Calculated properties

## CsNi3ScHf2Te6 (P31m), temperature: 300
Boltzmann equation in PET-MAD, on a structure that the potential relaxed and DFT didn't results
off-diagonal share of the lattice thermal conductivity at room temperature in an MLIP-based BTE calculation: 8.61 %
relative weight of the four-phonon channel in the scattering of phonons that carry heat, from MLIP-based Boltzmann transport at room temperature: 6.5 %
mean free path above which phonons carry half of the heat at room temperature (Boltzmann transport, machine-learned potential): 19.6 nm
lattice contribution to the a-axis thermal conductivity at room temperature (MLFF + BTE): 1.48 W/m-K
κph,b (300 K, MLIP + BTE): 1.48 W/m-K
κL,c(300 K) from MLIP + phonon BTE: 0.15 W/m-K